First-principles data

Q: What does DD-RSH-CAM give for a niobium substitutional on zirconium in orthorhombic CaZrO$_3$?
A: The ε(+1/0) − E$_v$ is 5.00 eV, the E$_c$ − ε(+1/0) is 2.02 eV, the ε(0/-1) − E$_v$ is 5.56 eV, the E$_c$ − ε(0/-1) is 1.46 eV, the ε(-1/-2) − E$_v$ is 6.29 eV and the E$_c$ − ε(-1/-2) is 0.73 eV.

Task: estimate the r2SCAN result for Ti4C3 in C2/m.
Answer: Ti 3d PDOS at E$_F$ (states/eV/Ti atom) 0.53 and C 2p PDOS at E$_F$ (states/eV/C atom) 0.099

Task: estimate the r2SCAN+rVV10 with HSE06 band edges result for a sulfur vacancy in Sr$_4$Se$_3$S in P4/mmm (remark: further charges may be stable).
Answer: free-to-bound emission linewidth at 300 K (electron capture in charge state +2) 0.44 eV

Q: What does r2SCAN give for YGe in Pnma?
A: The mean ε2 over 800–2500 nm (interband only, no Drude term) is 18.

Q: What does PBEsol give for CoCu$_4$ in R$\bar{3}$m?
A: The total magnetic moment per atom is 0.30 μB per atom.

Task: estimate the PBEsol result for Be2Pb2BiSb3 in C2.
Answer: mean atomic volume 29.3 A^3/atom

Q: What does r2SCAN give for Mg$_2$Cu$_5$Ga$_4$ in Fmmm?
A: The E$_f$ is -0.10 eV atom⁻¹.

Task: estimate the r2SCAN result for LaVSn in P4/nmm.
Answer: La-site V$_{zz}$ 3.62 ×10²¹ V/m², η$_Q$(La) 0.00, modulus of the lanthanum nuclear quadrupole coupling e²Qq/h 18.0 MHz, highest NQR transition frequency for La 3.87 MHz, V-site V$_{zz}$ -1.75 ×10²¹ V/m² and η$_Q$(V) 0.00

Task: estimate the HSE06 result for Mo$_2$CrB$_6$P$_{12}$ in P$\bar{6}$2m.
Answer: total magnetic moment per atom 0.00 μB per atom

Q: What does r2SCAN with HSE06 band edges give for a hydrogen interstitial defect in InVO$_4$ in Cmcm?
A: The ε(+1/0) − E$_v$ is 3.32 eV and the E$_c$ − ε(+1/0) is 1.39 eV.

Q: What does r2SCAN give for the O 1s core level of ilmenite NiTiO3 in R-3 (reference: IrO2, in space group 136)?
A: The E$_B$ referred to the valence-band maximum (VBM) is 528.61 eV, the core-level shift is -1.39 eV, the core-level shift in the initial-state approximation is -2.48 eV and the final-state contribution to the core-level shift is 1.09 eV.

Q: What does r2SCAN with HSE06 band edges give for N on O's site in Ba2In2O5 in Ima2 (site 4b at 0.25 0.63 0.37)?
A: The ZPL energy for hole capture by the -1 charge state is 1.41 eV, the relaxation energy E$_{rel}$ (hole capture, initial charge -1) is 0.69 eV, the mean phonon energy ħω for hole capture at q = -1 is 46 meV, the lower bound to the Huang-Rhys S factor for hole capture at a centre in charge state -1 is 15.0, the classical activation energy for non-radiative capture of a hole by the defect with charge -1 is 0.19 eV and the luminescence peak if a centre of charge -1 captures a hole radiatively is 0.72 eV.

Q: What does HSE06 give for Au$_7$In$_2$Bi in Cmmm?
A: The calculated electronic band gap is 0.00 eV.

Task: estimate the PBEsol result for MgSeO$_4$ in I$\bar{4}$.
Answer: static relative permittivity 3.8

Task: estimate the r2SCAN+rVV10 result for the (010) face of BaAg$_2$SnSe$_4$ in I222 (2 Se termination above BaAg$_2$Sn, from the bulk band edges).
Answer: surface electron affinity χ 4.38 eV

Q: What does v2-sregTM give for HfZrTi$_2$As$_2$ in Cmmm?
A: The DOS near E$_F$ (about ±0.4 eV) is 0.582 states/eV per atom.

Task: estimate the r2SCAN+rVV10 with HSE06 band edges result for BaTiO$_3$(100) [P4mm] with a CdS(10$\bar{1}$0) [P6$_3$mc] overlayer.
Answer: valence band offset ΔE$_v$ (positive if lower in BaTiO$_3$) 1.55 eV and conduction band offset ΔE$_c$ (positive if lower in BaTiO$_3$) 0.45 eV

Task: estimate the r2SCAN result for the (001) face of La$_5$V$_3$O$_7$S$_6$ in Pmmn (S termination above 2 La).
Answer: atom-projected moment m of the V atoms closest to the surface 1.36 Bohr magnetons

Q: What does r2SCAN+U ΔSCF, scaled to measurement give for SrCa$_3$Lu$_8$O$_{16}$ in Pm?
A: The estimated E$_{abs}$ (Ce³⁺, lowest 4f→5d) is 2.85 eV.

Task: estimate the DD-RSH-CAM result for a potassium substitutional on barium in hexagonal perovskite Ba$_5$Ta$_4$O$_{15}$ (site 1a at 0 0 0) (remark: further charges may be stable).
Answer: ε(0/-1) − E$_v$ 1.56 eV and E$_c$ − ε(0/-1) 4.08 eV

Task: estimate the r2SCAN result for LaPt2In5 in Immm.
Answer: volume-specific absorption cross-section σ$_{abs}$/V of a small sphere in H₂O (400–700 nm) 14 μm²/μm³ and volume-specific absorption cross-section σ$_{abs}$/V of a small sphere in H₂O (700–1350 nm) 4.1 μm²/μm³

Task: estimate the r2SCAN result for Ti$_6$MnGe$_2$ in P$\bar{6}$2m.
Answer: Mn-site V$_{zz}$ 4.03 ×10²¹ V/m², η$_Q$(Mn) 0.00, modulus of the manganese nuclear quadrupole coupling e²Qq/h 32.1 MHz, highest NQR transition frequency for Mn 9.64 MHz, Ge-site V$_{zz}$ 6.54 ×10²¹ V/m² and η$_Q$(Ge) 0.00

Q: What does r2SCAN+rVV10 give for C10H12IN3O6S in P21/m?
A: The modulus of the iodine nuclear quadrupole coupling e²Qq/h is 1883 MHz and the highest NQR transition frequency for I is 563 MHz.

Q: What does vdW-DF-cx give for a silver substitutional on platinum (next to 8 Al and 2 Cu) in RhPt$_2$CuAl$_8$ in P422 (1 in 4) (remark: doubtful: it includes the strain energy of another functional's geometry)?
A: The energy of substitution is 2.31 eV.